Formula & Space group & Case & Method & Mode-averaged phonon linewidth normalized by frequency at 300 K in r2SCAN with van der Waals corrections [%] \\
\hline
Cs2Si2Te2S3 & P213 & temperature: 300 & Boltzmann equation in r²SCAN+rVV10 & 8.1 \\